Compound & Symmetry & Method & Remark & Result \\
\hline
LaAgSi & P63/mmc & r²SCAN & - & cell volume (6 atoms) 142.0 Å³ \\
Na2KInF6 & Fm-3m & PET-MAD-S 1.6 (machine-learned potential) & - & unit-cell volume 727.9 Å³; number of atoms in the cell 40 \\
Hf3RuRh2 & P4/mmm, #123 & r²SCAN & - & unit cell volume 103.1 Å³; number of formula units Z 1 \\
YNi3B & Pm-3m, #221 & r²SCAN & - & unit cell volume (Z = 1) 63.60 Å³ \\
Ga3AlO6 & R-3 & r2SCAN+D3(BJ) & - & unit-cell volume (hexagonal axes) 572.1 Å³; number of formula units Z 6 \\
Sc5In3 & I4/mmm, #139 & PBEsol & - & cell volume V 351.8 Å³; number of formula units Z 2 \\
HfSiC2 & R3m, #160 & rev-vdW-DF2 & - & conventional cell volume (hexagonal axes) 157.9 Å³; number of formula units Z 3 \\
ordered Sc0.5In0.5N & R-3m, #166 & PBEsol & - & conventional cell volume (hexagonal axes) 144.1 Å³; number of atoms in the cell 12; volume per atom 12.01 Å³ \\
Hg2CdF4 & R-3m, #166 & PBE & - & cell volume (hexagonal axes) 389.6 Å³; number of formula units Z 3; volume per atom 18.55 Å³ \\
BaGa2SiS6 & P1, #1 & r2SCAN+rVV10 & - & unit cell volume 226.9 Å³; number of atoms in the cell 10 \\
CdHgSTe & P3m1 & MACE-MPA-0 (machine-learned potential) & - & conventional cell volume 126.8 Å³; number of formula units Z 1 \\
Ta3W2Mo3 & Immm, #71 & MACE-MPA-0 (machine-learned potential) & - & volume of the conventional unit cell 266.1 Å³; number of atoms in the cell 16 \\
Na2Ca2N & P-3m1 & r2SCAN+rVV10 & - & volume of the conventional unit cell 283.8 Å³; number of atoms in the cell 10 \\
Pb3CdSnS5 & R3m, #160 & r²SCAN & - & unit-cell volume (hexagonal axes) 746.4 Å³; number of formula units Z 3 \\
CsLaP2O7 & P4/mmm & SevenNet-l3i5 (machine-learned potential) & - & unit-cell volume 137.9 Å³; number of atoms in the cell 11 \\
ordered Ba1.5Sr0.5C3 & P1, #1 & r2SCAN+rVV10 & - & volume of the unit cell (10 atoms) 195.3 Å³; volume per atom 19.53 Å³ \\
zinc(II) oxide & - & r²SCAN & - & conventional cell volume (Z = 2) 47.24 Å³; volume per atom 11.81 Å³ \\
potassium trichlorocuprate(II) & Pm-3m, #221 & optB88-vdW & - & unit cell volume (Z = 1) 114.6 Å³ \\
Ti2MoPt & Fm-3m, #225 & r²SCAN & - & conventional cell volume (16 atoms) 245.7 Å³ \\
Co3Ge2 & R-3m, #166 & r²SCAN & doubtful & cell volume V (hexagonal axes) 389.3 Å³; number of atoms in the cell 30; volume per atom 12.98 Å³ \\
Ca3ZnTaNbO9 & P3m1, #156 & HSE06 & - & cell volume 190.2 Å³; number of formula units Z 1 \\
Mg2Cu2BiSb & P-4m2 & r2SCAN+SOC & - & unit cell volume 247.1 Å³; number of formula units Z 2 \\
Mo2VC & P63/mmc, #194 & r2SCAN+D3(BJ) & - & unit-cell volume (Z = 2) 103.9 Å³; volume per atom 12.98 Å³ \\
MgScW3N6 & P-31m, #162 & r²SCAN & - & conventional cell volume (Z = 2) 235.2 Å³ \\
Ti2TaGe2Si4 & C222, #21 & HSEsol & - & unit cell volume 257.6 Å³; number of atoms in the cell 18; volume per atom 14.31 Å³ \\
Ni2AsBr & P-6m2, #187 & WC & - & unit cell volume 61.95 Å³; number of atoms in the cell 4 \\
NaMnP & P4/nmm, #129 & PBEsol & - & unit cell volume 96.54 Å³; number of atoms in the cell 6; volume per atom 16.09 Å³ \\
Au2InSnSb2 & R3m, #160 & PET-OMat-S (machine-learned potential) & - & unit cell volume (hexagonal axes, 18 atoms) 473.8 Å³ \\
ordered W0.5Mo0.5Ni3 & P-6m2, #187 & PBE & - & unit cell volume 95.74 Å³; number of atoms in the cell 8; volume per atom 11.97 Å³ \\
antimony selenoiodide & C2/m, #12 & r2SCAN+rVV10 & - & cell volume V 386.6 Å³; number of formula units Z 4 \\
Au2CdGeS4 & Pmn21, #31 & r²SCAN & - & cell volume (16 atoms) 373.8 Å³; volume per atom 23.36 Å³ \\
NbIrCuAl & F-43m, #216 & PBEsol & - & volume of the conventional unit cell (Z = 4) 230.9 Å³ \\